DFT results

[r²SCAN] TiIrO4 (Cmmm): mean atomic volume = 11 Å^3/atom
[HSE06+SOC] Ca3Te2Se (Immm), free holes: maximum power factor divided by relaxation time at 300 K with a Seebeck coefficient magnitude of at least 100 μV/K = 2.9 ×10¹⁰ W/(m K² s)